DFT results

We ran r2SCAN+rVV10 with HSE06 band edges on α-Li₂O(111) covered by cubic strontium zirconate (110) and found that its valence offset (film less substrate) is -0.69 eV and its conduction offset (film less substrate) is -2.50 eV.
When La substituting for Ca in antiperovskite BiCa₃N (in the growth environment that most promotes this defect) is calculated with r2SCAN with HSE06 band edges, the formation energy with Fermi level in mid gap is -0.37 eV.